First-principles data

Compound	Space group	Functional	Remark	Magnetic moment [μB per formula unit]
orthorhombic calcium metatantalate (CaTa2O6)	Pnma, #62	r2SCAN	-	0.00
monoclinic K2NaRhF6	Cc, #9	r2SCAN	-	0.00
tetragonal Cr2MoZn12	I4/m, #87	LDA	another spin order may be lower	7.06
rhombohedral Cu3Al4AsS6	R3, #146	r2SCAN	-	0.00
cubic TaIrTiAl	F-43m, #216	HSE06	not the ground state	3.0
triclinic Sc2Hf3GeSe10	P-1, #2	r2SCAN	-	0.00
tetragonal Mn3NiAl4	P4/mmm, #123	r2SCAN	-	2.98
monoclinic Sc2O2Te	P2_1/m, #11	r2SCAN	-	0.00